{"compound": "InBiSe2", "space_group": "Pm", "method": "DFT-LDA", "remark": "doubtful: it includes the strain energy of another functional's geometry", "ΔE relative to the R3m ordered structure (40% unlike pairs) [meV atom⁻¹]": 37.52}